Crystal & Space group & Functional & Result \\
\hline
tetragonal Ba$_4$AuHgSb$_2$ & P4/mmm & r²SCAN+rVV10 & cell volume (8 atoms) 282.2 Å³ \\
tetragonal SrSi$_2$ & P4/nmm & GGA-PBEsol & unit cell volume (Z = 2) 137.9 Å³ \\
tetragonal PdPtNi$_2$GeSi & P4mm & HSEsol & volume of the unit cell 75.65 Å³; number of formula units Z 1 \\
monoclinic NaAg$_4$S$_2$I & Cm & r²SCAN+rVV10 & volume of the conventional unit cell (32 atoms) 705.3 Å³; volume per atom 22.04 Å³ \\
CaCu5-type YCu5 & P6/mmm & optB88-vdW & conventional cell volume 87.79 Å³; number of formula units Z 1 \\
cubic Au$_4$Pb$_4$Bi$_3$Sb & P-43m & HSE & cell volume (Z = 1) 338.4 Å³ \\
low cristobalite (SiO$_2$) & - & GGA-PBEsol & conventional cell volume (12 atoms) 177.1 Å³ \\
tetragonal TaMoCo$_5$Ni & P4/mmm & GGA-PBEsol & volume of the unit cell 90.93 Å³; number of formula units Z 1; volume per atom 11.37 Å³ \\
triclinic Ag$_2$CuPO$_4$ & P1 & HSE & unit cell volume (8 atoms) 107.5 Å³; volume per atom 13.44 Å³ \\
Sr2Pb2DyCu3O8 & P4/mmm & r²SCAN & unit cell volume 228.0 Å³; number of atoms in the cell 16; volume per atom 14.25 Å³ \\
cubic Ce$_3$SnO$_8$ & Pm-3m & optPBE-vdW & unit cell volume 159.3 Å³; number of formula units Z 1; volume per atom 13.28 Å³ \\
orthorhombic TiVSi$_4$ & F222 & GGA-PBE & unit cell volume (24 atoms) 322.6 Å³ \\
orthorhombic Ni$_2$CuAl$_3$ & Cmmm & mBEEF & cell volume V (Z = 2) 143.7 Å³ \\
orthorhombic VSn$_3$O$_8$ & Immm & GGA-PBE & unit cell volume 287.7 Å³; number of atoms in the cell 24; volume per atom 11.99 Å³ \\
Ca3Fe2Si3O12 & Ia-3d & PBE+D3 & volume of the conventional unit cell (Z = 8) 1773 Å³; volume per atom 11.08 Å³ \\
tetragonal TaNiIrGa & I-4m2 & r²SCAN & unit cell volume (8 atoms) 113.8 Å³ \\
trigonal HgSbAs & P3m1 & mBEEF & unit cell volume (Z = 1) 77.49 Å³; volume per atom 25.83 Å³ \\
orthorhombic ZnGeO$_2$ & Cmc2$_1$ & rev-vdW-DF2 & unit cell volume (16 atoms) 190.5 Å³ \\
monoclinic Cu$_{29}$Be$_3$Ge$_4$ & Cm & r²SCAN & cell volume (72 atoms) 835.9 Å³ \\
cubic Sc$_6$Co$_7$Al$_{16}$ & Fm-3m & r²SCAN & volume of the conventional unit cell (116 atoms) 1720 Å³ \\
tetragonal TiVGe & P4/nmm & r²SCAN & unit-cell volume (6 atoms) 89.74 Å³ \\
cubic Ba$_4$Ag$_3$Ge$_{20}$ & Pm-3n & PBE+D3 & conventional cell volume (54 atoms) 1281 Å³ \\
B2 WMo & Pm-3m & GGA-PBEsol & volume of the unit cell 31.04 Å³; number of atoms in the cell 2 \\
CoFe2Se4 & C2/m & r²SCAN & unit cell volume (14 atoms) 278.3 Å³; volume per atom 19.88 Å³ \\
BaN6 & Fddd & B3LYP+SOC & unit-cell volume (Z = 8) 1020 Å³ \\
tetragonal Hf$_2$RhAu$_3$ & P4mm & r²SCAN & unit-cell volume 106.1 Å³; number of formula units Z 1; volume per atom 17.69 Å³ \\
monoclinic K$_2$Sc$_{12}$Ge$_3$P$_2$S$_{10}$ & C2/m & r²SCAN & volume of the conventional unit cell (Z = 2) 1245 Å³; volume per atom 21.46 Å³ \\
monoclinic PtSnSe$_4$ & C2/m & r²SCAN+D3(BJ) & unit cell volume 289.5 Å³; number of atoms in the cell 12; volume per atom 24.13 Å³ \\
monoclinic TaW$_3$CN$_3$ & Cm & GGA-PBE & volume of the unit cell 197.7 Å³; number of formula units Z 2; volume per atom 12.36 Å³ \\
HfSiN2O & Cc & LDA & cell volume (Z = 4) 295.9 Å³ \\
trigonal Bi$_2$O$_2$Se & P-3m1 & r²SCAN+rVV10 & unit-cell volume 95.85 Å³; number of atoms in the cell 5 \\
tetragonal Cd$_3$HgS$_3$Se & P4/mmm & PET-MAD-S 1.6 (machine-learned potential) & unit cell volume 169.0 Å³; number of formula units Z 1 \\